Computed values

Within HSE06, the Sr_Zn defect in Sr₂ZnN₂ (I4/mmm, no. 139) is found to have a transition level ε(0/+) measured from the VBM of 0.38 eV and a donor ionization energy (0/+) of 1.29 eV. Cl on F's site in LiBeN2H5F4 (Pna21) (site 4a at 0.2 0.89 0.8) was studied in r2SCAN with HSE06 band edges, where its transition level ε(0/+) measured from the VBM equals 2.27 eV and its donor ionization energy (0/+) equals 5.27 eV.